double perovskite IrMgCa₂O₆ by DFT (r2SCAN) => largest local spin moment inside an integration sphere 1.13 Bohr magnetons, energy difference E_non-AM − EAM between the most stable non-altermagnetic and altermagnetic orders -0.3 meV per magnetic atom
CaBiS2F in P4/nmm by r²SCAN+rVV10 => modulus of rigidity 28.9 GPa, E 75.1 GPa, Poisson's ratio σ 0.30, volumetric mass density 5.20 g/cm3, hydrostatic bulk modulus 60.9 GPa, elastic anisotropy (universal index) 2.0
CrZrAs in P-62m, #189 by DFT (r2SCAN) => real dielectric function ε1(633 nm) 9.3, dielectric loss factor ε″ at 633 nm wavelength 22
TiSb₂ (112)/ZnPtF₆ (01-12) by r²SCAN+rVV10 (remark: this method failed a lab check: work of separation) => work of separation W_sep 1.50 J m-2
BiInS3 in P21/m by HSE06 + SOC => undoped Seebeck coefficient along the best-conducting direction at 900 K -388 μV K⁻¹, 900 K undoped thermopower along the axis of second-highest σ -36 μV K⁻¹, undoped Seebeck coefficient along the third-best conducting direction at 900 K 91 μV K⁻¹
C₁₂H₁₆F₄O₄ in P-1, #2 by r²SCAN+rVV10 => C24 1.2 GPa, C25 -0.1 GPa, C26 -3.4 GPa, C34 3.4 GPa, C35 5.0 GPa, C36 1.9 GPa
SmCuSb2 in P4/nmm by DFT (PBEsol) => electronic DOS in a window of about ±0.2 eV centered on the Fermi energy 2.402 states/eV per atom, spin polarization near the Fermi level 86.51 %, highest spin magnetic moment among all atomic sites 5.363 Bohr magnetons
Ti3Ru4Ga in Pmmm, 99Ru Mössbauer spectrum by DFT (r2SCAN) => mean IS (vs. metallic Ru) -0.14 mm/s
CuLiKPO₄ in P3₂, #145 by DFT (r2SCAN) => V/N 13 Å³/atom
MoNdBa₂O₆ in C2/m, #12 by r²SCAN+U shifted to the HSE06 gap (remark: 4f levels left out) => computed absorption onset relative to the band gap 1.82 eV, direct absorption onset at α = 10 μm⁻¹ 3.14 eV, α_dir(589 nm) 0.26 per μm, theoretical maximum power conversion efficiency of a 0.5 μm thick solar cell from direct absorption 7.2 %
Gd₄CaON₄ in I4/m, #87 by DFT (r2SCAN) => Gd 5d electron count per atom (filled states) 1.4, occupied Gd 5d band center relative to the valence band maximum -2.35 eV, Gd 4f electron count per atom (filled states) 7.1, occupied Gd 4f band center relative to the valence band maximum -3.75 eV, O 2p electron count per atom (filled states) 5.0, occupied O 2p band center relative to the valence band maximum -3.87 eV
NiFe5O8 in C2/m by hybrid DFT (HSE06) => computed minimum direct energy gap 0.87 eV